{"compound": "a-Sn-In-Zn-O (cation ratio Sn:In:Zn = 67:24:9)", "method": "r²SCAN+rVV10", "remark": "a learned potential made the glass; this method failed its lab check; its conductivities tend to be low", "kAF (T = 600 K) [W m-1 K-1]": 0.909}